DFT results

DFT (r2SCAN) run on SrRh3As2 (space group Imma, No. 74) finished: unit-cell volume = 426.7 Å³, number of atoms in the cell = 24